DFT (LDA) run on Mg1 Sb1 Tl1 (#129) finished: unit cell volume = 160.4 Å³, number of atoms in the cell = 6, volume per atom = 26.73 Å³
r2SCAN+D3(BJ) run on TaNb2S3Se3 (P3m1) finished: unit cell volume (9 atoms) = 185.4 Å³
r2SCAN+SOC run on Al1 Hf1 Nb2 (#123) finished: unit cell volume = 73.50 Å³, number of formula units Z = 1, volume per atom = 18.38 Å³
PET-MAD-S 1.6 (machine-learned potential) run on KSnAs (P63mc) finished: unit cell volume = 188.5 Å³, number of formula units Z = 2